Calculated properties

With rev-vdW-DF2, we obtain for Sb2O3 (space group Cmcm) an energy relative to the Pccn structure of 274.5 meV/atom.